Calculated properties

Task: estimate the MACE-MPA-0 (machine-learned potential) result for cubic diindium monoxide (In2O) [Pn-3m].
Answer: unit cell volume (Z = 2) 133.3 Å³

Q: What does LDA give for B2 PdAl [Pm-3m]?
A: The unit cell volume is 27.54 Å³, the number of atoms in the cell is 2 and the volume per atom is 13.77 Å³.

Task: estimate the MACE-MPA-0 (machine-learned potential) result for rhombohedral lutetium orthoaluminate (LuAlO3) [R-3c].
Answer: volume of the unit cell (hexagonal axes, 30 atoms) 299.6 Å³

Task: estimate the r²SCAN+U result for tetragonal Cs2 Cu1 Fe1 O4 [I-4].
Answer: conventional cell volume 289.3 Å³ and number of atoms in the cell 16

Q: What does r²SCAN+rVV10 give for monoclinic Ca2 K3 Np1 Se6 [C2/m]?
A: The unit cell volume is 697.4 Å³ and the number of formula units Z is 2.

Task: estimate the SevenNet-0 (machine-learned potential) result for cubic ordered Zr0.5Ti0.5Fe2Zn20 [F-43m].
Answer: unit cell volume (184 atoms) 2688 Å³ and volume per atom 14.61 Å³

Q: What does PBEsol+D3 give for tetragonal Br1 Cl1 H2 Sr2 [P4mm]?
A: The unit-cell volume (Z = 1) is 116.3 Å³.

Q: What does HSE06 give for tetragonal Ba4 Ca4 F19 H5 Sr4 [P-42m]?
A: The volume of the conventional unit cell is 599.0 Å³, the number of atoms in the cell is 36 and the volume per atom is 16.64 Å³.

Task: estimate the r²SCAN+rVV10 result for monoclinic Hf1 Ru1 Te4 [P21/m].
Answer: conventional cell volume (Z = 2) 324.1 Å³

Q: What does LAK give for cubic cerium hexaboride (CeB6) [Pm-3m]?
A: The unit-cell volume (Z = 1) is 71.61 Å³ and the volume per atom is 10.23 Å³.

Q: What does LDA give for tetragonal Ag1 Ru1 W2 [P4/mmm]?
A: The unit-cell volume is 59.17 Å³ and the number of atoms in the cell is 4.

Q: What does PBE give for tetragonal Ca1 O4 Ru1 Sr1 [I4mm]?
A: The unit-cell volume (Z = 2) is 186.7 Å³.

Task: estimate the rev-vdW-DF2 result for rhombohedral dicesium sulfide (Cs2S) [R-3m].
Answer: volume of the conventional unit cell (hexagonal axes) 757.4 Å³ and number of atoms in the cell 18

Task: estimate the PBE result for monoclinic copper antimony disulphide (CuSbS2) [C2/c].
Answer: unit-cell volume (Z = 8) 699.9 Å³

Task: estimate the LAK result for trigonal Cd1 Pb1 Se3 Sn1 [P3m1].
Answer: volume of the conventional unit cell 181.5 Å³ and number of formula units Z 1

Task: estimate the PET-OMAD-S (machine-learned potential) result for orthorhombic Al2 Sn1 [Immm].
Answer: unit cell volume (6 atoms) 119.7 Å³

Q: What does r2SCAN give for rock salt silver monochloride?
A: The unit cell volume (Z = 4) is 170.6 Å³ and the volume per atom is 21.33 Å³.

Q: What does r2SCAN give for tetragonal magnesium carbodiimide (MgCN2) [I-42d]?
A: The cell volume (Z = 8) is 441.3 Å³.

Task: estimate the r²SCAN+rVV10 result for In2TeSe5 [P1].
Answer: unit cell volume 235.0 Å³ and number of formula units Z 1

Task: estimate the PBEsol+D3(BJ) result for rutile germanium(IV) oxide [P42/mnm].
Answer: volume of the conventional unit cell 57.34 Å³ and number of formula units Z 2

Task: estimate the r²SCAN+rVV10 result for trigonal B7 Cl6 Co1 Mn1 Mo4 N7 Ni1 S6 Se2 [P3].
Answer: volume of the unit cell (Z = 1) 575.0 Å³

Task: estimate the HSE06 result for tetragonal tin(IV) oxide (SnO2) [P42/nmc].
Answer: conventional cell volume (Z = 2) 68.23 Å³

Q: What does r2SCAN give for hexagonal Ge6 Mn6 Sm1 [P6/mmm]?
A: The conventional cell volume (13 atoms) is 192.0 Å³ and the volume per atom is 14.77 Å³.

Q: What does r²SCAN+D3(BJ) give for MgOF [C2/m]?
A: The volume of the unit cell is 116.8 Å³ and the number of formula units Z is 4.